Compound & Functional & VBO (film relative to the substrate) [eV] & CBO (film relative to the substrate) [eV] \\
\hline
trigonal BaMg$_{2}$P$_{2}$(0001)/orthorhombic Ag$_{3}$AsS$_{4}$(010) heterojunction & r2SCAN+rVV10 with HSE06 band edges & 0.404 & 0.572 \\
cubic ZnSe$_{2}$(110)/zircon-type HfSiO$_{4}$(101) heterojunction & r2SCAN+rVV10 with HSE06 band edges & 1.42 & -4.21 \\